Q: What does r²SCAN+rVV10 give for K₂WSe₄ [Pnma, #62]?
A: The volume of the conventional unit cell (Z = 4) is 862.7 Å³.

Q: What does DFT-r2SCAN give for In₂Se [P3̄m1, #164]?
A: The unit cell volume is 82.20 Å³ and the number of atoms in the cell is 3.

Q: What does rev-vdW-DF2 give for Pb₂CdCl₆ [P3̄1m, #162]?
A: The cell volume V (9 atoms) is 261.9 Å³ and the volume per atom is 29.10 Å³.

Q: What does r²SCAN+D3(BJ) give for BiSbI₆ [P312, #149]?
A: The unit-cell volume is 342.0 Å³ and the number of atoms in the cell is 8.

Task: estimate the MACE-MPA-0+D3(BJ) (machine-learned potential) result for Sb₄S₃Te₃ [C2/m, #12].
Answer: unit cell volume 572.8 Å³, number of atoms in the cell 20 and volume per atom 28.64 Å³

Q: What does DFT-PBEsol give for GaCu₂ [I4/mmm, #139]?
A: The unit cell volume is 74.75 Å³ and the number of formula units Z is 2.

Task: estimate the DFT-r2SCAN result for BaCaNi₃Ge₂ [Pmma, #51].
Answer: cell volume V 280.1 Å³ and number of atoms in the cell 14

Task: estimate the DFT-r2SCAN result for TiTaB₂ [Amm2, #38].
Answer: unit-cell volume 86.97 Å³, number of atoms in the cell 8 and volume per atom 10.87 Å³

Q: What does DFT (LDA) give for NaGaF₄ [R3̄m, #166]?
A: The conventional cell volume (hexagonal axes, 18 atoms) is 190.6 Å³.

Task: estimate the DFT-r2SCAN result for NiAu2Zn3 [P4/mmm].
Answer: unit cell volume 85.65 Å³ and number of atoms in the cell 6

Task: estimate the DFT-r2SCAN result for CsK₃Hf₄Te₈ [R3m, #160].
Answer: conventional cell volume (hexagonal axes) 1540 Å³ and number of atoms in the cell 48

Q: What does rigid-ion Morse (force field) give for BaSrTi2O6 [Cm] (remark: doubtful)?
A: The unit cell volume is 249.0 Å³ and the number of atoms in the cell is 20.

Task: estimate the DFT-r2SCAN result for SrLa₂AlO [P4/mmm, #123].
Answer: unit cell volume 130.3 Å³ and number of atoms in the cell 5

Task: estimate the SevenNet-0 (machine-learned potential) result for CdSSe₂ [C2/m, #12].
Answer: unit cell volume 191.5 Å³ and number of atoms in the cell 8

Q: What does rVV10 give for tetradymite-type Sb2SeTe2 [R-3m]?
A: The cell volume (hexagonal axes) is 485.2 Å³ and the number of formula units Z is 3.

Task: estimate the DFT-PBEsol result for marcasite FeTe2 [Pnnm].
Answer: volume of the conventional unit cell 122.2 Å³ and number of atoms in the cell 6

Task: estimate the DFT-r2SCAN result for LaBeThN₃ [P2₁/m, #11].
Answer: conventional cell volume 182.2 Å³, number of atoms in the cell 12 and volume per atom 15.18 Å³

Q: What does HSE12s+SOC give for HfCoZn [Cmcm, #63]?
A: The conventional cell volume is 186.0 Å³ and the number of formula units Z is 4.

Q: What does PET-OMat-S (machine-learned potential) give for TiPdP [P6̄2m, #189]?
A: The unit cell volume (Z = 3) is 131.0 Å³.

Q: What does DFT-PBE give for W₆NiZn [Pm3̄, #200]?
A: The unit cell volume is 121.8 Å³, the number of atoms in the cell is 8 and the volume per atom is 15.23 Å³.

Q: What does DFT-PBEsol give for RuCuBC [Amm2]?
A: The cell volume V (8 atoms) is 71.67 Å³.

Q: What does DFT-r2SCAN give for Cs2Ti2Sb2O [C2/m]?
A: The unit cell volume is 454.2 Å³ and the number of atoms in the cell is 14.

Q: What does DFT-PBE give for CdZn₃Se₄ [Cm, #8]?
A: The cell volume is 401.5 Å³ and the number of formula units Z is 2.

Task: estimate the PBE+D3(BJ) result for WS₃ [Pm3̄m, #221].
Answer: unit cell volume (Z = 1) 100.5 Å³